Calculated properties

CaMg₂As₂ (P3̄m1) by r2SCAN+D3(BJ) => directionally averaged hole effective mass (harmonic mean) 0.287 m0
hexagonal close-packed Ca, initial structure: hcp by r²SCAN => density of states within about 0.2 eV of the Fermi energy 1.154 states/eV per atom, ⟨vF⟩ 4.151 10⁵ m/s, orientationally averaged unscreened plasma frequency 3.820 eV, ωp (basal plane) 3.575 eV, ħω_p,c 4.267 eV, ⟨ρλ⟩ (orientational average) 16.76 10⁻¹⁶ Ω m²